DFT results

DFT-r2SCAN gives tetragonal MoIrAl3 [I4mm] a mass density of 8.47 g/cm3, a formation energy ΔE_cp relative to the most competing phases of 198 meV per atom, a cohesive energy of 5.16 eV/atom and a density of states at the Fermi level of 0.47 per eV per atom.